Computed values

crystal, space group, case, method, result
indium tin chloride InSnCl5, P21, -, HSEsol, energy of formation -1.09 eV/atom
indium gallium aluminum phosphide In4GaAlP6, Cm, -3% strain applied along the [100] axis, r2SCAN, hole mass (harmonic mean over directions) 0.238 m_e
Mg6MnO8, Fm-3m, -, r²SCAN+U, net moment 0.00 μB/atom
mercury zinc selenide HgZnSe2, P-4m2, -, a fit to the RPA's screening (on r²SCAN's bands), inverse range of the screening 1.19 Å⁻¹
Zn2Os(CN)6, Immm, -, "r²SCAN, of the electrons alone, at long wavelengths", birefringence 0.106; refractive index 1.619
β-BH4K, -, gap: G0W0, "the Bethe-Salpeter equation (on r²SCAN's bands, from G0W0's gap)", calculated photon energy of the first bright exciton (counted from G0W0's gap) 8.40 eV
potassium bismuth sulfide KBiS2, R-3m, -, PBEsol, mean electron mass 0.24 m_e
AlB2-type YB2, P6/mmm, "-3.6% biaxial strain in the (0001) plane, other dimensions held", PBE, "density of states within about 0.2 eV of the Fermi level 0.356 states/eV per atom; mean Fermi velocity 5.883 10⁵ m/s; Drude plasma energy (mean over directions) 5.554 eV; Drude plasma energy (in the basal plane) 5.868 eV; Drude plasma energy (along c) 4.866 eV; resistivity times mean free path, ρλ (mean over directions) 10.19 10⁻¹⁶ Ω m²"
rubidium chromium arsenide RbCr3As3, P21/m, -, r²SCAN+rVV10, volume 23.0 Å³/atom
niobium palladium silicide NbPdSi, Pnma, -, r2SCAN, net moment 0.00 μB/atom
GeN8Si5, Pm, "Al atom occupying a Si lattice site (Al_Si) (site 4 of 5), dopant: Al, 20%", HSEsol, calculated widest gap near the Fermi level 4.476 eV; calculated gap between filled and empty levels 0.000 eV; largest spin moment on one atom 0.333 μB
Rh-Pd-In compound RhPdIn2, Fm-3m, -, r2SCAN, density 10.76 g/cm³; energy above competing phases 31 meV/atom; cohesive energy 4.10 eV/atom; states at Fermi level 0.49 per eV per atom